Within r2SCAN+SOC, the (010) surface plane of Ga₃NAsSb (Cm, No. 8) (5.7 Å thick layer) (remark: doubtful: it includes the strain energy of another functional's geometry) is found to have a surface energy σ of 0.6 J/m^2.

Within r2SCAN+rVV10, the (101) surface plane of Al₂SiTe (I4̄2d, No. 122) (top layer a half-occupied layer of Al, then Te) is found to have a surface energy σ of 0.9 J/m^2.

Within PET-OMat-S (machine-learned potential), the (110) surface plane of Al₂AgV (P4/mmm, No. 123) (7.8 Å thick layer) is found to have a surface energy σ of 1.4 J/m^2.

Within r²SCAN, the (101̄) surface plane of NbTi₅C₅ (Cm, No. 8) is found to have a surface energy σ of 2.0 J/m^2.

The (010) surface plane of AlFe₆B₂ (Immm, No. 71) was studied in r²SCAN, where its surface energy σ equals 2.4 J/m^2.

The (130) surface plane of In₃Pd₂Mg (Cmcm, No. 63) was studied in r²SCAN, where its surface energy σ equals 1.0 J/m^2.

Within r²SCAN, the (001) surface plane of Cu₂Co (I4/mmm, No. 139) (22.0 Å thick layer) (remark: doubtful: it includes the strain energy of another functional's geometry) is found to have a surface energy σ of 1.8 J/m^2.

The (110) surface plane of SnHgMgSiP₄ (I4̄, No. 82) was studied in r²SCAN, where its surface energy σ equals 0.7 J/m^2.